- tantalum borate [I41/a, #88]: HSE06 calculated band gap 4.75 eV
- NbAuS2 [P-6m2, #187]: r²SCAN wavelength (dip in reflectance) 480 nm, reflectance (dip in reflectance) 27 %
- Sc6GeAs2Te3 [C2/m, #12]: r²SCAN permittivity at 633 nm (ε1) 7.3, permittivity at 633 nm (ε2) 11
- CuAgAsO4 [I-4, #82]: r²SCAN energy above hull 38 meV/atom, cohesive energy 3.92 eV/atom, density 5.45 g/cm³
- V8Al3 [C2/m]: r²SCAN largest spin moment within a sphere 0.82 μB
- C10H8Au2Br6N2 [C2/c]: r²SCAN+rVV10 field gradient Vzz (N) -1.80 ×10²¹ V/m², quadrupole coupling size (N) 0.888 MHz, highest NQR line (N) 0.887 MHz
- YZrF7 [P21]: r²SCAN energy of formation -4.22 eV per atom
- film of Er3Si5 on AlGaN2(0001): r²SCAN interface energy 0.46 J/m²
- CuLaTeS [P21/c, #14], at 600 kelvin: r²SCAN frequency below which heat is carried (50%) 35 cm-1, frequency below which heat is carried (90%) 98 cm-1
- Y4Ca2Sb3N2 [I4/mmm, #139]: r²SCAN+rVV10 field gradient Vzz (Ca) -4.18 ×10²¹ V/m², field gradient's asymmetry (Ca) 0.00, quadrupole coupling size (Ca) 4.13 MHz, highest NQR line (Ca) 0.884 MHz, field gradient Vzz (Y) -19.6 ×10²¹ V/m², field gradient's asymmetry (Y) 0.03
- RuGdO3 [Cmcm, #63]: r²SCAN density 8.88 g/cm³, energy above competing phases 72 meV/atom, cohesive energy 6.14 eV/atom
- NaTlCdF6 [P42nm]: r²SCAN field gradient Vzz (Cd) 4.97 ×10²¹ V/m², field gradient's asymmetry (Cd) 0.29
- Zn2AgLa2 [P4/mbm, #127]: r²SCAN energy of formation -0.28 eV per atom
- Sn2Cd2YbEu [P3m1, #156]: HSE06 calculated band gap 0.00 eV
- Bi4PtPd3Sc4 [P-43m, #215]: HSE06 lowest optical phonon at the zone centre (negative if imaginary) 72.59 cm⁻¹
- IrBa6O2 [C2/c, #15], (310) surface plane, Ba termination above Ba, O, Ba, O, half a layer of Ba and 2 Ba: r²SCAN+rVV10 work function 2.27 eV
- phosphorus [Amm2, #38], -1% biaxial strain parallel to (001): r²SCAN+D3(BJ) calculated smallest direct gap 1.234 eV [experimental value: unstrained P (black, Cmce): band gap = 0.34 eV (298 K, thermal gap)]
- Zn3AgPd2 [P4/mmm, #123]: r²SCAN (remark: metallic, and in good metals electrons carry most of the heat) bulk over shear modulus 3.99, longitudinal sound speed 4.26 km/s, transverse sound speed 1.85 km/s, mean sound speed 2.09 km/s, Debye temperature 255 K, minimum lattice thermal conductivity 0.75 W/(m K)
- Ba2CaCuMn2F14 [C2/c]: HSE06 calculated band gap 3.85 eV
- Ba2HfTe2S2 [I4/mmm]: HSE06 with spin–orbit coupling undoped Seebeck coefficient with scattering by density of states (300 K) 352 μV/K, undoped Seebeck coefficient with scattering by density of states (600 K) -43 μV/K, undoped Seebeck coefficient with scattering by density of states (900 K) -152 μV/K
- IrCo2Zr3 [Cmmm, #65]: r²SCAN resistivity times mean free path along worst axis 17.8 ×10⁻¹⁶ Ω m², spin polarisation of current 24 %
- MoSeI [F-43m, #216]: r²SCAN calculated least direct gap with spin-orbit coupling 1.12 eV
- Al3In4Sb7 [R3m, #160], -1.5% biaxial strain parallel to (0001): LDA (remark: doubtful: the gap is so narrow that the bands may be crossed or inverted) calculated band gap 0.09 eV
- MgSc3N [Pm-3m, #221], (210) surface plane: r²SCAN work function 3.02 eV